When CuZnF4 (Cmmm) is calculated with DFT-r2SCAN, the volume is 11 Å³ per atom.